Crystal	Functional	Remark	Result
1L-HfSe3/1L-PtO2	r2SCAN+rVV10 with HSE06 band edges	this method failed a lab check: barrier for holes	band offset VBM(PtO2) − VBM(HfSe3) -2.357 eV
1L-ZrSe3/1L-MoSi2N4	r2SCAN+rVV10 with HSE06 band edges	this method failed a lab check: barrier for holes	band offset VBM(MoSi2N4) − VBM(ZrSe3) -0.199 eV
MoSeTe on Mo0.75W0.25S2	r2SCAN+rVV10 with HSE06 band edges	this method failed a lab check: barrier for holes	band offset VBM(Mo0.75W0.25S2) − VBM(MoSeTe) -1.098 eV
Mo0.25W0.75Se2 on ZrSe2	r2SCAN+rVV10 with HSE06 band edges	this method failed a lab check: barrier for holes	band offset VBM(ZrSe2) − VBM(Mo0.25W0.75Se2) -0.595 eV
1L-PdS2/1L-ZrSeS	r2SCAN+rVV10 with HSE06 band edges	this method failed a lab check: barrier for holes	band offset VBM(ZrSeS) − VBM(PdS2) 0.031 eV
CdCl2 on PdSe2	r2SCAN+rVV10 with HSE06 band edges	this method failed a lab check: barrier for holes	band offset VBM(PdSe2) − VBM(CdCl2) 2.97 eV
SnS on WSi2N4	r2SCAN+rVV10 with HSE06 band edges	this method failed a lab check: barrier for holes	band offset VBM(WSi2N4) − VBM(SnS) -0.702 eV
1L-PtSSe/1L-PtTeS	r2SCAN+rVV10 with HSE06 band edges	this method failed a lab check: barrier for holes	band offset VBM(PtTeS) − VBM(PtSSe) -0.261 eV